Task: estimate the DFT (r2SCAN) result for TmMoO4Cl (C2/m) (remark: 4f levels left out).
Answer: convex hull distance ΔE_hull 0.0 meV atom⁻¹ and density 5.20 g/cm³

Task: estimate the DFT (r2SCAN) result for La4PN2 (Cmcm).
Answer: G-modulus 40.2 GPa, Young modulus 103 GPa, Poisson's ratio 0.28, density 6.50 g/cm³, hydrostatic bulk modulus 78.9 GPa and AU 0.19

Task: estimate the DFT (r2SCAN) result for the Co-Ru compound CoRu (Pmma).
Answer: L* 87, CIELAB a* (+ red, − green) 1, b* (CIELAB color) -2 and C*ab 2

Q: What does r2SCAN with HSE06 band edges give for substitutional Zn on the Mg site (ZnMg) in rutile magnesium difluoride (P42/mnm) (at the defect's most favorable μ limit)?
A: The defect formation energy of the +1 charge state for EF at the valence band edge is -2.02 eV, the defect formation energy of the -1 charge state for EF at the valence band edge is 9.47 eV and the defect formation energy of the -2 charge state for EF at the valence band edge is 18.56 eV.